pyrochlore Mn2Lu2O7 by classical Monte Carlo in a field (on HSE06's couplings and r2SCAN+U's moments) → peak entropy change in 5 T per volume 55.8 mJ/(cm³ K), peak entropy change in 5 T 6.9 J/(kg K)